Within PBEsol+DMFT at 600 K, AlVO(BO3) in Pnma is found to have a magnetic-ion contribution to the states at the poorer edge of the DMFT gap (0 if there is no gap or a wide band sets it) of 15 %.
orthorhombic Y3FeC in Cmcm (double counting: fixed, bands: pbesol, kelvin: 600) was studied in PBEsol+DMFT at 600 K with a fixed double counting, where its magnetic-ion contribution to the states at the poorer edge of the DMFT gap (0 if there is no gap or a wide band sets it) equals 0.00 %.
Within r2SCAN+DMFT at 600 K with a fixed double counting, hexagonal MnFeAl in P63/mmc (double counting: fixed, bands: r2scan, kelvin: 600) is found to have a magnetic-ion contribution to the states at the poorer edge of the DMFT gap (0 if there is no gap or a wide band sets it) of 0.00 %.
Within r2SCAN+DMFT at 600 K with a fixed double counting, tetragonal Zr2Co2Cd in P4/mbm (double counting: fixed, bands: r2scan, kelvin: 600) is found to have a magnetic-ion contribution to the states at the poorer edge of the DMFT gap (0 if there is no gap or a wide band sets it) of 0.00 %.
hexagonal Fe3GaSn2 in P6/mmm was studied in r2SCAN+DMFT at 600 K with a fixed double counting, where its magnetic-ion contribution to the states at the poorer edge of the DMFT gap (0 if there is no gap or a wide band sets it) equals 0.00 %.
B20 chromium monogermanide (double counting: fixed, bands: r2scan, kelvin: 600) was studied in r2SCAN+DMFT at 600 K with a fixed double counting, where its magnetic-ion contribution to the states at the poorer edge of the DMFT gap (0 if there is no gap or a wide band sets it) equals 0.00 %.
Within r2SCAN+DMFT at 600 K with a fixed double counting, tetragonal LaCoAs2 in P4/nmm is found to have a magnetic-ion contribution to the states at the poorer edge of the DMFT gap (0 if there is no gap or a wide band sets it) of 0.00 %.
Within r2SCAN+DMFT at 600 K with a fixed double counting, orthorhombic Fe3CoAl4 in Cmmm (double counting: fixed, bands: r2scan, kelvin: 600) is found to have a magnetic-ion contribution to the states at the poorer edge of the DMFT gap (0 if there is no gap or a wide band sets it) of 0.00 %.